Computed values

Crystal  Space group  Method  Result
sodium lithium chromium oxide NaLiCr3O7  Pm  PBE+U  unit-cell volume 283.9 Å³; number of formula units Z 2
SSeW  P-3m1  r2SCAN+D3(BJ)  cell volume V 115.4 Å³; number of atoms in the cell 6; volume per atom 19.23 Å³